Computed values

compound	symmetry	case	functional	solution energy of Cu [eV]	enthalpy of solution of Cu at saturation [eV]	ΔV_rel(Cu) [Å³]	solution enthalpy difference (at saturation minus from the element) [eV]
Hf2TiN	Immm	Cu at infinite dilution	r2SCAN	2.09	2.62	-4.6	0.54